Computed values

Mg<sub>2</sub>PdO<sub>4</sub> (space group Imma, #74) was studied in DFT (r2SCAN), where its mean on site force constant (Mg) equals 194 N/m, its mean on site force constant (Pd) equals 608 N/m and its mean on site force constant (O) equals 231 N/m.
Au<sub>3</sub>BiO<sub>6</sub> (space group Cmmm, #65) was studied in BEEF-vdW, where its calculated band gap equals 0.00 eV.
GdIrSi (space group Pnma, #62) was studied in DFT (r2SCAN), where its electrons per atom (filled shells, Gd 5d) equals 2.3, its band centre from the Fermi level (filled shells, Gd 5d) equals -2.91 eV, its electrons per atom (filled shells, Gd 4f) equals 7.1, its band centre from the Fermi level (filled shells, Gd 4f) equals -4.92 eV, its electrons per atom (filled shells, Ir 5d) equals 8.0 and its band centre from the Fermi level (filled shells, Ir 5d) equals -3.23 eV.
Within r2SCAN+rVV10, C4H6ClN3Zn (space group P21/c) is found to have a layer spacing in the crystal of 7.26 Å and a shortest contact between layers of 2.37 Å.
Tl<sub>3</sub>Ac<sub>2</sub>PuSe<sub>6</sub> (space group C2/m, #12) was studied in r2SCAN+rVV10, where its energy above hull equals 26 meV/atom, its cohesive energy equals 4.44 eV/atom and its density equals 7.60 g/cm³.
Within DFT (r2SCAN), BaAuAl<sub>6</sub> (space group P4/mmm, #123) is found to have a mean Bader basin volume (Ba) of 25.9 Å³, a mean Bader basin volume (Au) of 38.0 Å³ and a mean Bader basin volume (Al) of 17.6 Å³.
Cmcm SrSn(010) on C2/m AlWO4(20-1) was studied in r2SCAN+rVV10 with HSE06 band edges (remark: this method failed a lab check: a barrier's change between two metals on one substrate), where its electron barrier equals 0.34 eV and its hole barrier equals 1.99 eV.
Within DFT (PBEsol), MgHg5Se4Te2 (space group P3m1) is found to have a lowest optical phonon at the zone centre (negative if imaginary) of 14.66 cm⁻¹.
RhNb3Te6 (space group P6322) was studied in DFT (r2SCAN), where its plasma frequency equals 1.10 eV, its rms Fermi velocity equals 1.31 ×10⁵ m/s, its resistivity times mean free path equals 60.5 ×10⁻¹⁶ Ω m², its lowest plasma frequency equals 1.01 eV, its highest plasma frequency equals 1.26 eV and its resistivity times mean free path along best axis equals 52.0 ×10⁻¹⁶ Ω m².
Pb2TeBr2 (space group R-3m) was studied in r2SCAN+rVV10, where its lowest optical phonon at the zone centre (negative if imaginary) equals 41.01 cm⁻¹.
KTh2Se6 (space group Immm) was studied in r2SCAN+rVV10, where its calculated band gap with spin-orbit coupling equals 0.00 eV.
Within rev-vdW-DF2, Sn3Nb2SSe9 (space group P3m1) is found to have a volume of 24.0 Å³/atom.
Within hybrid DFT (HSE06), a random alloy of Nb1.75Mo0.25O5 (space group C2/c) is found to have a calculated band gap of 1.87 eV.
2H-WTe2 (space group P63/mmc) was studied in r2SCAN shifted to the HSE06 gap + spin-orbit coupling, where its calculated onset above band gap equals 0.09 eV, its onset of direct absorption at 10 per μm equals 1.72 eV, its direct absorption at 589 nm equals 23 per μm and its efficiency of an ideal solar cell 0.5 μm thick by direct absorption equals 29.8 %.
Within SevenNet-0 (machine-learned potential), Ag<sub>8</sub>In<sub>2</sub>Sb (space group C2/m, #12) is found to have a formation energy of 0.03 eV/atom.
BiMn2O5 (space group Pbam) was studied in r2SCANh, where its formation energy equals -1.82 eV/atom.